Calculated properties

Q: What does r2SCAN with HSE06 band edges give for an aluminum-for-silicon substitution (Al_Si) in 24R-CSi (site 3a at 0 0 0.71) (remark: further charges may be stable)?
A: The unpaired electrons (charge 0) is 1 and the unpaired electrons (charge -1) is 0.00.

Task: estimate the r2SCAN with HSE06 band edges result for a magnesium-site vacancy (V_Mg) in gamma-GeMg2O4 (remark: further charges may be stable).
Answer: unpaired electrons (charge -1) 1 and unpaired electrons (charge -2) 0.00

Task: estimate the r2SCAN with HSE06 band edges result for a nitrogen-for-oxygen substitution (N_O) in NbO3Rb (P4mm, #99) (site 2c at 0.5 0 0.6).
Answer: unpaired electrons (charge +2) 1, unpaired electrons (charge +1) 0.00, unpaired electrons (charge 0) 1 and unpaired electrons (charge -1) 0.00

Task: estimate the r2SCAN with HSE06 band edges result for a nitrogen-for-oxygen substitution (N_O) in Au2BaO4 (I41/a, #88).
Answer: unpaired electrons (charge +1) 0.00, unpaired electrons (charge 0) 1 and unpaired electrons (charge -1) 0.00

Q: What does r2SCAN with HSE06 band edges give for a potassium-for-barium substitution (K_Ba) in BBaFO3Zn (P-6, #174) (remark: further charges may be stable)?
A: The unpaired electrons (charge 0) is 1 and the unpaired electrons (charge -1) is 0.00.

Task: estimate the r2SCAN with HSE06 band edges result for an aluminum-for-germanium substitution (Al_Ge) in GeLi2O3 (Cmc21, #36).
Answer: unpaired electrons (charge +1) 0.00, unpaired electrons (charge 0) 1 and unpaired electrons (charge -1) 0.00

Q: What does r2SCAN+rVV10 with HSE06 band edges give for a magnesium-on-sodium antisite (Mg_Na) in Mg2Na14Te9 (P-3, #147) (site 2c at 0 0 0.25) (remark: further charges may be stable)?
A: The unpaired electrons (charge +1) is 0.00 and the unpaired electrons (charge 0) is 1.

Q: What does r2SCAN with HSE06 band edges give for a boron-site vacancy (V_B) in zinc-blende BP (F-43m, #216) (remark: further charges may be stable)?
A: The unpaired electrons (charge +1) is 0.00, the unpaired electrons (charge 0) is 1, the unpaired electrons (charge -1) is 2 and the unpaired electrons (charge -2) is 1.

Task: estimate the r2SCAN with HSE06 band edges result for a lithium-on-niobium antisite (Li_Nb) in Li4Nb3O12Ta (R3, #146) (site 3a at 0 0 0.11) (remark: further charges may be stable).
Answer: unpaired electrons (charge +1) 1, unpaired electrons (charge 0) 0.00 and unpaired electrons (charge -4) 0.00

Task: estimate the r2SCAN with HSE06 band edges result for a vanadium-for-tungsten substitution in N2W (Fd-3m, #227).
Answer: unpaired electrons (charge 0) 1 and unpaired electrons (charge -1) 0.00